First-principles data

Task: estimate the r²SCAN result for AlNbO₄ (Pbcn) (for T = 300 K).
Answer: wavenumber below which vibrational modes carry 50% of the heat current 116 cm⁻¹ and wavenumber below which vibrational modes carry 90% of the heat current 320 cm⁻¹